r2SCAN predicts that Sr3Ag7Ga2 [R-3m] has a plasma frequency of 3.52 eV, a rms Fermi velocity of 4.38 ×10⁵ m/s, a resistivity times mean free path of 20.6 ×10⁻¹⁶ Ω m², a lowest plasma frequency of 3.48 eV, a highest plasma frequency of 3.59 eV and a resistivity times mean free path along best axis of 20.3 ×10⁻¹⁶ Ω m².
r²SCAN+D3(BJ) gives Zn8InGa3Mg4 [P-1] an energy of formation of 0.01 eV per atom.
r2SCAN predicts that La2AgZn3 [Fmmm] has a volume of 23.1 Å³ per atom.
r²SCAN + SOC gives p-type conduction in monoclinic Be₂RbP₃O₁₀ [C2/c] (remark: The holes are so heavy that they may hop rather than move in bands, which the calculation assumes) a Seebeck coefficient at 900 K (doping 1e+18 per cm³) of 808 μV/K, a Seebeck coefficient at 900 K (doping 1e+19 per cm³) of 610 μV/K, a Seebeck coefficient at 900 K (doping 1e+20 per cm³) of 411 μV/K and a Seebeck coefficient at 900 K (doping 1e+21 per cm³) of 206 μV/K.
r2SCAN gives a chemically disordered alloy of Cu₃AsS₂.₅Se₁.₅ [I-42m] a volume of 19.3 Å³ per atom.
r2SCAN predicts that Sr4Pt [Pm-3m] has a plasma frequency of 2.90 eV, a rms Fermi velocity of 4.65 ×10⁵ m/s and a resistivity times mean free path of 29.5 ×10⁻¹⁶ Ω m².
r2SCAN predicts that V6WAl [Pm-3] has an absorption of a small sphere in water (400 to 700 nm) of 12 μm²/μm³ and an absorption of a small sphere in water (700 to 1350 nm) of 3.1 μm²/μm³.
SOGGA predicts that PdSn6 [P4/mmm] has an energy of formation of -0.20 eV per atom.
r2SCAN predicts that Hf3SiC2 [P63/mmc] has an energy of formation of -0.95 eV per atom.
MACE-MPA-0 (machine-learned potential) predicts that cubic intermetallic Ir₇Ag [Fm-3m] has a lowest optical phonon at the zone centre (negative if imaginary) of 69.49 cm⁻¹.
PBEsol gives orthorhombic GaAlNi₂Pd₂Pt₂ [Pmmm] (SL with (m, n) = (2, 2)) a density of states within about 0.4 eV of the Fermi level of 0.875 states/eV per atom, a spin polarisation near the Fermi level of -19.41 % and a largest spin moment on one atom of 0.360 μB.
r²SCAN+rVV10 gives tetragonal KMnAs (potassium manganese arsenide) [P4/nmm] (300 K) a frequency below which heat is carried in 100 nm grains (50%) of 74 cm-1 and a frequency below which heat is carried in 100 nm grains (90%) of 143 cm-1.
r2SCAN predicts that IrPdZn4 [C2/m] has a resistivity times mean free path along worst axis of 14.2 ×10⁻¹⁶ Ω m².
r2SCAN predicts that Mo9Si [P4/m] (no spin) has a volume of 15.3 Å³ per atom.
r2SCAN predicts that monoclinic AcRbGeO₄ [P2₁/m] has a hole mass (along b) of 0.95 m_e and a hole mass (at 2° from a) of 6.7 m_e.
r²SCAN, against HSE06's band edges gives a hydrogen interstitial (Hᵢ) in wurtzite-kesterite ZnCu₂SiS₄ a defect's donor level, below the conduction-band bottom of 1.75 eV, a defect's deepest level, from the nearer band edge of 1.31 eV, a defect's acceptor level, above the valence-band top of 1.31 eV and a formation energy of interstitial H⁺ at the valence-band top of 0.77 eV.
PBEsol predicts that BaPt [R-3m] (remark: doubtful) has a resistivity at 300 K of 49.2 μΩ cm.
r2SCAN predicts that CaVSeO6 [P-31c] has a shear modulus of 54.7 GPa, a Young's modulus of 143 GPa, a Poisson ratio of 0.30, a density of 4.15 g/cm³, a hydrostatic bulk modulus of 108 GPa and a universal anisotropy index of 1.4.
r2SCAN predicts that monoclinic Pt₆BBi₂ [C2/m] has a colour CIELAB (L*) of 82, a colour CIELAB (a*) of -1, a colour CIELAB (b*) of 0.00 and a colour CIELAB (C*) of 1.
r²SCAN+rVV10 predicts that Ni(001) on GeO2(110) (rutile structure) has a spacing of 1.66 Å.
r²SCAN + SOC gives hexagonal intermetallic YAuSn [P6₃mc] (remark: The undoped crystal's own electrons and holes change the coefficient by 10 μV/K or more up to 10²⁰ per cm³ at 300 K, up to 10²⁰ at 600 K and up to 10²⁰ at 900 K, and the second set's often at heavier doping and lower temperature too. Those values, of which some even have their sign reversed, hang on the overlap, and on giving electrons and holes the same relaxation time. r2SCAN can close a real gap. HSE06 gives these bands no gap) a undoped Seebeck coefficient (a, 300 K) of -13 μV/K, a undoped Seebeck coefficient (a, 600 K) of -13 μV/K, a undoped Seebeck coefficient (a, 900 K) of -10 μV/K, a undoped Seebeck coefficient (c, 300 K) of -39 μV/K, a undoped Seebeck coefficient (c, 600 K) of -59 μV/K and a undoped Seebeck coefficient (c, 900 K) of -64 μV/K.
r2SCAN predicts that Np-237 Moessbauer spectrometry of tetragonal Na₂SrNpF₈ (sodium strontium neptunium fluoride) [I-4m2] has an isomer shift against NpAl2 (Np) of -5 mm/s.
r²SCAN+rVV10 predicts that RbDy2CuSe4 [Cmcm] has an electrons per atom (filled shells, Rb 4p) of 6.0, a band centre from the valence band top (filled shells, Rb 4p) of -10.80 eV, an electrons per atom (filled shells, Dy 5d) of 1.9, an electrons per atom (filled shells, Cu 3d) of 9.8, a band centre from the valence band top (filled shells, Cu 3d) of -1.89 eV and an electrons per atom (filled shells, Se 4p) of 4.8.
r²SCAN+rVV10 gives triclinic C₃₀H₈F₁₀N₄ [P-1] a mean electron mass of 4.30 electron masses.